{"formula": "Sn4GeTe5", "sg": "R-3m", "xc": "r²SCAN with spin–orbit coupling", "spin splitting of the valence band [meV]": 0.00, "VB spin-splitting coefficient α [eV Å]": 0.00, "spin splitting ΔCB [meV]": 0.00, "SOC-induced spin-splitting parameter α (conduction band) [eV Å]": 0.00}
{"formula": "Ce2TaNbN6", "sg": "P2_1/c", "xc": "r²SCAN with spin–orbit coupling", "spin splitting of the valence band [meV]": 0.00, "VB spin-splitting coefficient α [eV Å]": 0.00, "spin splitting ΔCB [meV]": 0.00, "SOC-induced spin-splitting parameter α (conduction band) [eV Å]": 0.00}